DFT results

| Crystal | Space group | Method | Average volume of potassium atoms by Bader partitioning [Å3] | Average volume of germanium atoms by Bader partitioning [Å3] | Average volume of arsenic atoms by Bader partitioning [Å3] |
|---|---|---|---|---|---|
| KGe3As3 | No. 62 | r²SCAN+rVV10 | 22.6 | 21.0 | 30.6 |